First-principles data

formula & space group & case & functional & result \\
\hline
C10H9NO6Zn & P-1 & - & r²SCAN+rVV10 & quadrupole coupling size (Zn) 10.3 MHz; highest NQR line (Zn) 2.76 MHz \\
AgCuHgSiS4 & I-4 & Eu_Hg defect & r²SCAN with HSE06 band edges & zero phonon line (electron capture at charge +1) 0.75 eV; relaxation energy (electron capture at charge +1) 0.09 eV; emission peak if radiative (electron capture at charge +1) 0.67 eV; emission width at 300 K (electron capture at charge +1) 0.16 eV \\
BaCdOS & P63mc & (11-20)-oriented surface, film 6.3 angstroms in thickness & PBEsol+D3 & surface ionization energy 4.23 eV \\
Rb2TlPaI8 & P-1 & - & r²SCAN+rVV10 & field gradient Vzz (Rb) 3.25 ×10²¹ V/m²; field gradient's asymmetry (Rb) 0.51; quadrupole coupling size (Rb) 10.5 MHz; highest NQR line (Rb) 5.47 MHz; field gradient Vzz (Tl) -28.0 ×10²¹ V/m²; field gradient's asymmetry (Tl) 0.24 \\
CsHg2Br4 (cesium mercury bromide) & P1 & - & a photodiode's simulation (drift-diffusion, with HSE06's gap and AMSET on r²SCAN's bands) & photodiode bandwidth 0.38 GHz; bandwidth-efficiency product 0.38 GHz; saturation current density 57.0 A/cm²; quantum efficiency at 355 nm 100 % \\
BaMn(PO4)2 & C2/m & temp. 300 K & r²SCAN+U & lattice thermal conductivity within one 100 nm grain (a) 2.5 W/(m K); lattice thermal conductivity within one 100 nm grain (b) 4.2 W/(m K); lattice thermal conductivity within one 100 nm grain (c) 1.5 W/(m K) \\
intermetallic PaTcIn & C2/m & - & r²SCAN & states at the Fermi level 0.57 per eV per atom \\
VMo3N4 & P63mc & - & r²SCAN & largest atomic moment 0.91 μB; magnetisation 0.04 T; size of the spin polarisation at Fermi level 50 %; lead of parallel spins over the best other order 7 meV per magnetic atom \\
intermetallic Ba9In4 & I4/m & (110)-oriented surface, top layer Ba, then Ba & r²SCAN & work function 2.17 eV \\
hexagonal MoN (10-10)/tetragonal V3B2 (100) & - & - & r²SCAN+rVV10 & work of separation 5.62 J/m²; shortest distance across 1.55 Å; contact potential 0.66 eV \\
Mn2Ni3P (manganese nickel phosphide) & R-3m & - & r²SCAN & mean interband ε2 from 800 to 2500 nm 39 \\
Y2BiSb (yttrium bismuth antimonide) & R-3m & - & PBEsol+SOC & phonon energy below which half of the resistivity at 77 K lies 13 meV \\